First-principles data

| Crystal | Space group | Theory | Magnetic moment per formula unit [μB] |
|---|---|---|---|
| orthorhombic Y4RhSe3 | Cmmm | DFT (r2SCAN) | 0.00 |